amorphous Zr–Ba–O (21.9 at.% Zr, 17.2 at.% Ba and 60.9 at.% O) was studied in r²SCAN+rVV10 (remark: a learned potential made the glass), where its vibrational entropy at 300 K equals 2.93 k_B per atom and its zero-point energy equals 56.9 meV/atom.